Calculated properties

BEEF-vdW against the same mixture relaxed again predicts that Fe2AsSe3 (space group Pm) (compare: mixture) has a BEEF-vdW energy relative to the mixture of competing phases of 30 meV per atom.